Computed values

| compound | symmetry | functional | result |
|---|---|---|---|
| Li$_{2}$MnF$_{5}$ | C2/c | the RPA on the spins' coupling (on r2SCAN+U's orbitals) | lead of parallel spins by the RPA -7 meV per magnetic atom; coupling across one anion by the RPA -3.3 meV |
| manganese(II) arsenate | P2$_{1}$/c | the RPA on the spins' coupling (on r2SCAN+U's orbitals) | lead of parallel spins by the RPA -14 meV per magnetic atom |